DFT results

According to HSE06, SrCa2Sb2 in P-3m1 has an effective mass of electrons of 0.52 m₀.
According to HSE06, the Sb_Mg defect (site 2 of 3) in Mg3CdZn4S8 in Cm (1/6 substitution) (remark: doubtful: the run may have ended in a false, metastable or unconverged electronic or spin state) has a theoretical largest energy gap near the Fermi level of 0.883 eV, a theoretical HOMO-LUMO energy gap ΔE_HL of 0.000 eV, a net spin magnetization integrated over the cell of 0.500 Bohr magnetons and a highest spin magnetic moment among all atomic sites of 0.165 Bohr magnetons.
At the r2SCAN+rVV10 level, La2Te2S in Cmc21 (at 600 K) shows a κ_ph ∥ a of 1.1 W/m-K, a κ_lat (b axis) of 0.72 W/m-K and a phonon thermal conductivity parallel to c of 0.87 W/m-K.
According to PBE0, BeAg2SnTe3Se in P1 has a theoretical energy band gap of 1.94 eV.
According to r2SCAN+rVV10, Sc2OBr3 in C2/m has a number of electrons outside the atoms per formula unit of 0.05.
According to r²SCAN, Zr6NiGa2 in P-62m (4 GPa) (remark: without LO-TO splitting) has a top zone-centre optical mode of 231 cm⁻¹.
At the r2SCAN + SOC level, C35H30BrFN4O4 in P1 shows a spin splitting ΔE_VB of 0.00 meV and a conduction-band spin splitting Δ_c of 0.00 meV.
According to LDA, CClN in I4mm (1.5 GPa) has an effective mass of electrons of 1.22 m₀.
According to r²SCAN, K3LuF6 in C2/m has an electron eff. mass (9° off the (100) normal) of 0.57 m₀, an electron effective mass along the b axis of 0.58 m₀ and an electron m* at 9° relative to the c axis of 0.61 m₀.
At the r²SCAN level, CaNiRh2B in P4/mmm shows a reflectance at 450 nm of 60 %, a reflectance at 550 nm of 59 %, a reflectance at 633 nm of 59 % and a reflectance at 650 nm of 59 %.
At the r²SCAN level, KSr3Ir6O19 in R3 shows an average volume per atom of 13.9 Å^3/atom.
According to r²SCAN, ZrCo2Sb2 in I4/mmm has a net spin moment of 0.29 μB/atom.
According to r²SCAN, Cs2RbLaF6 in P21/c has a Rb quadrupolar coupling constant C_Q (absolute value) of 4.37 MHz, a highest Rb NQR frequency of 2.30 MHz, a La-site V_zz of 2.88 ×10²¹ V/m², an EFG asymmetry parameter η at the La site of 0.26, a La quadrupolar coupling constant C_Q (absolute value) of 14.4 MHz and a highest La NQR frequency of 3.05 MHz.
According to r²SCAN, Li4Al3Ge3O12Cl sodalite has a powder SHG coefficient of 0.45 pm/V, a maximum SHG coefficient d for parallel pump and harmonic polarizations of 0.62 pm/V, a n of 1.583 and a Miller's rule coefficient Δ of 0.132 pm/V.
According to r²SCAN, Mg15Cu in P-6m2 has a worst-axis ρ_0λ of 14.1 ×10⁻¹⁶ Ω m².
At the r2SCAN+rVV10 level, Sr5MnS6 in C2/m shows a root-mean-square displacement of sulfur atoms along a at 298 K of 0.100 angstrom, a root-mean-square displacement of sulfur atoms along b at 298 K of 0.100 angstrom and a S c-axis RMS displacement at 298 K of 0.101 angstrom.
At the r²SCAN level, BeCd4SSe4 in Imm2 shows a theoretical density of 5.253 g/cm3, an avg. NN distance r_NN of 2.521 angstrom, an a-axis length of 4.089 angstrom, a b of 4.127 angstrom, a c of 30.22 angstrom and an average distance from the Be site to its 4 nearest neighbors of 2.304 angstrom.
At the r²SCAN level, Sc4CoGa in C2/c (remark: elastically unstable) shows a theoretical density of 4.15 g/cm3.
At the r²SCAN level, WNiCu2 in P4mm shows a lowest ω_opt(Γ) (< 0 if imaginary) of 119.4 cm⁻¹.
At the r²SCAN level, the (1 1 0) surface plane of TiSn2O6 in P42/mnm (outermost layer 3 O, subsurface Ti2Sn4O6, from the bulk band edges) shows a surface IP of 7.87 eV.
According to TASK, LiNiO6I in P312 has a theoretical energy band gap of 1.58 eV.
At the r2SCAN+rVV10 level, YBr3 in R-3 shows a hole eff. mass (ab plane) of 3.6 m₀ and a c-axis hole mass m_h,c of 0.67 m₀.
At the HSE06 level, C12H20Si2 in C2221 shows a theoretical direct band gap of 6.06 eV and a theoretical E_g^SOC of 6.05 eV.
At the r²SCAN level, Ti3BiH in Pm-3m shows a reflectance at 450 nm of 48 %, a reflectance at 550 nm of 54 %, a reflectance at 633 nm of 53 % and a reflectance at 650 nm of 53 %.
According to PBE+D3, chromic sulphate in R-3 (remark: D3 may have made this false) has a formation energy per atom of -1.52 eV atom⁻¹. In experiments on Cr2(SO4)3 (R-3), the formation enthalpy is -1.799 eV/atom (hexagonal, 298 K).
At the r²SCAN level, KIn(CO3)2 in R-3 (at 300 K) shows a median velocity of phonons carrying heat along the worst-conducting direction of 1.4 km/s and a median lifetime of the phonons responsible for heat conduction along the hardest heat-flow direction of 7.6 ps.
According to r2SCAN+rVV10, Tl2PaSn2S6 in C2/m has a Tl-6s N(E_F) per eV per Tl atom of 0.041, a Tl-6p N(E_F) per eV per Tl atom of 0.088, a Pa-6d N(E_F) per eV per Pa atom of 0.34, a Pa-5f N(E_F) per eV per Pa atom of 0.77, a Sn-5s N(E_F) per eV per Sn atom of 0.77 and a Sn-5p N(E_F) per eV per Sn atom of 0.026.
At the r²SCAN level, the (0001) surface plane of LaY2Ni9 in R-3m (outermost layer a half-occupied layer of Ni, subsurface Y) shows a work function of 3.08 eV.
At the PBEsol level, Hf3TaAl2C2 in P-3m1 (P-3m1 atomic arrangement with 0% mixed pairs) shows a theoretical energy band gap of 0.00 eV.
According to r²SCAN, AgBi2F8 in C2/m (remark: has imaginary modes) has a phonon ω_min (imaginary modes negative) of -50 cm⁻¹, a maximum phonon wavenumber of 438 cm⁻¹ and a highest LO phonon frequency at Γ of 438 cm⁻¹.
At the r2SCAN shifted to the HSE06 gap level, Y3BiO6 in R-3 shows an optical absorption edge at 1 μm⁻¹ (direct transitions only) of 3.87 eV, a theoretical absorption onset relative to the band gap of 0.02 eV, an optical absorption edge at 10 μm⁻¹ (direct transitions only) of 4.37 eV, a direct-transition absorption coefficient α(589 nm) of 0.00 per μm and an ideal PCE at 0.5 μm absorber thickness (direct transitions only) of 0.1 %.
At the r2SCAN+rVV10 level, Fm-3m Al(110) on Pnma YScO3(001) shows a d_min (film–substrate) of 1.78 angstrom and an interface dipole Δ of 0.828 eV.